With r²SCAN+rVV10, we obtain for Ge8Se7S [P-1, #2] a percentage change in lattice constant a for a volume change of 1% of 0.15, a relative change in lattice constant b (%) for a volume expansion of 1% of 0.15 and a percent c-axis strain at 1% volumetric strain of 0.38.